| Formula | Functional | Remark | Result |
|---|---|---|---|
| Pnnm PtGe₂ (101) on top of P6₃/mmc Er (0001), fit 3 | r2SCAN+rVV10 | - | work of separation 3.58 J/m²; shortest distance across 2.79 Å; contact potential 1.23 eV |
| F4̄3m AlAs (110) on top of P4̄m2 InGaAs₂ (100) [zincblende (110)], fit 2 | r2SCAN+rVV10 | - | work of separation 1.70 J/m²; shortest distance across 2.45 Å; interface dipole -0.10 eV |
| P6₃/mmc MoS₂ (0001) on top of R3̄ MgPdF₆ (0001), fit 2 | r2SCAN+rVV10 | - | work of separation 0.413 J/m²; shortest distance across 2.88 Å; interface dipole -2.72 eV |
| Pm3̄m TiTc (100) on top of Pnma BaH₂ (100) | r2SCAN+rVV10 | this method failed a lab check: work of separation | work of separation 1.99 J/m² |
| Ccce AuSn₄ (001) on top of P6₃/mmc V₂AlC (0001) | r2SCAN+rVV10 | - | work of separation 3.15 J/m²; shortest distance across 2.69 Å; contact potential -0.614 eV |
| Au (111)/CaO (001) interface | r2SCAN+rVV10 | this method failed a lab check: a work of adhesion's change between two substrates | work of separation 0.87 J/m²; work of adhesion (at most twice the metal's surface energy) 0.87 J/m²; contact angle 107 degrees |
| Fm3̄m TiN (100) on top of Fm3̄m ZrN (100) | r2SCAN+rVV10 | - | work of separation 1.24 J/m²; shortest distance across 2.17 Å; contact potential 0.654 eV |
| P3̄m1 BaMg₂Sb₂ (101̄1) on top of Pm3̄m Ca₃PN (100) | r2SCAN+rVV10 | - | work of separation 1.05 J/m²; shortest distance across 2.01 Å; interface dipole 0.81 eV |
| C2/c Bi₂Ti₄O₁₁ (201) on top of Fm3̄m GeTe (110) | r2SCAN+rVV10 | - | work of separation 0.48 J/m²; shortest distance across 1.85 Å; interface dipole -0.03 eV |
| R-3m RbHoO2(10-14) on I-42d CuInSe2(101) | r2SCAN+rVV10 | - | work of separation 0.508 J/m²; shortest distance across 1.82 Å; interface dipole -1.66 eV |
| Fm3̄m NaBr (100) on top of Pna2₁ CdP₂ (100) | r2SCAN+rVV10 | - | work of separation 0.288 J/m²; shortest distance across 2.90 Å; interface dipole -0.655 eV |
| Pm3̄n W (110) on top of Pm3̄n Nb₃Pt (110), fit 3 | r2SCAN+rVV10 | - | work of separation 7.30 J/m²; shortest distance across 2.56 Å; contact potential 0.601 eV |
| Pbca HfO₂ (010) on top of P4₂/nmc ZrO₂ (001) | r2SCAN+rVV10 | - | work of separation 3.68 J/m²; shortest distance across 2.00 Å; interface dipole 0.04 eV |
| P6̄m2 InSe (0001) on top of I4̄2d SiO₂ (001) | r2SCAN+rVV10 | - | work of separation 0.68 J/m²; shortest distance across 2.08 Å; interface dipole -2.15 eV |
| Fm-3m HfO2(111) on C2/c LuNbO4(22-1) | r2SCAN+rVV10 | - | work of separation 3.00 J/m²; shortest distance across 2.16 Å; interface dipole -0.207 eV |
| Cmcm TaB (010) on top of Fd3̄m LaNi₂ (100) | r2SCAN+rVV10 | - | work of separation 4.40 J/m²; shortest distance across 2.10 Å; contact potential 1.24 eV |
| I4₁/amd MoB (001) on top of F4̄3m BN (100) | r2SCAN+rVV10 | this method failed a lab check: work of separation | work of separation 3.49 J/m² |
| Cmcm HfGe₂ (010) on top of Pm3̄m Cu₃Au (100) | r2SCAN+rVV10 | - | work of separation 3.44 J/m²; shortest distance across 2.56 Å; contact potential -0.742 eV |
| F4̄3m CdTe (100) on top of P2₁/c HfO₂ (111̄) | r2SCAN+rVV10 | - | work of separation 0.47 J/m²; shortest distance across 2.33 Å; interface dipole 0.50 eV |
| Pm3̄m Ba₃SnO (110) on top of C2/c Pd₅B₂ (100) | r2SCAN+rVV10 | - | work of separation 1.69 J/m²; shortest distance across 2.85 Å; contact potential -2.66 eV |
| Cmcm Ta3N5(110) on Pnnm FeAs2(010) | r2SCAN+rVV10 | - | work of separation 0.89 J/m²; shortest distance across 1.85 Å; interface dipole -0.85 eV |
| I4/mmm Bi2O2Se(103) on P-4m2 AlGaAs2(100) [zincblende (110)] | r2SCAN+rVV10 | - | work of separation 1.22 J/m²; shortest distance across 1.73 Å; interface dipole -0.639 eV |
| I4/mmm In (110) on top of P4₂/mnm MoO₂ (100), fit 3 | r2SCAN+rVV10 | - | work of separation 0.839 J/m²; shortest distance across 2.14 Å; contact potential -1.97 eV |
| Pm3̄m HoTl (111) on top of Fm3̄m TaN (100), fit 2 | r2SCAN+rVV10 | - | work of separation 1.93 J/m²; shortest distance across 2.24 Å; contact potential -0.210 eV |